Computed values

PBEsol gives the titanium tantalum niobium carbide Ti2TaNbC4 in I-4m2, tetragonal a cell volume of 167.4 Å³ and a number of formula units Z of 2. r2SCAN predicts that the cesium beryllium phosphide CsBeP in P-6m2, hexagonal has a cell volume (Z = 1) of 73.07 Å³.